First-principles data

DFT (PBEsol) predicts that Ba2RuN2 (space group I4/mmm) has a lowest optical phonon at the zone centre (negative if imaginary) of 75.54 cm⁻¹.

r2SCAN meta-GGA predicts that InB3N2As2 (space group P3m1) has a lowest optical phonon at the zone centre (negative if imaginary) of -174.1 cm⁻¹.

DFT (PBEsol) predicts that CdZnK2STe2 (space group Cm) has a lowest optical phonon at the zone centre (negative if imaginary) of 34.94 cm⁻¹, a mean electronic relative permittivity of 5.996 and a long-wavelength refractive index (mean over directions) of 2.449.

optPBE-vdW gives PbAl2MgO6 (space group R3) a lowest optical phonon at the zone centre (negative if imaginary) of 158.7 cm⁻¹.